Computed values

orthorhombic K2NaLiZn2Se4 [C222] by TASK (remark: doubtful) → orientationally averaged effective hole mass (harmonic average) 1.021 m_0
Bi3SbGe2O10 [P1] by DFT-r2SCAN (remark: doubtful: two programs disagree under PBEsol) → orientationally averaged effective hole mass (harmonic average) 3.076 m_0
tetragonal CsSrBi [P4/nmm], under an applied pressure of 3 GPa by SG4 → orientationally averaged effective hole mass (harmonic average) 0.634 m_0, Hill shear modulus 5.19 GPa, Young's modulus E in the Hill approximation 14.60 GPa, elastic constant C11 37.43 GPa, elastic constant C12 17.70 GPa
rhombohedral RbAsTe2 [R3m] by PBEsol+D3(BJ) → orientationally averaged effective hole mass (harmonic average) 0.806 m_0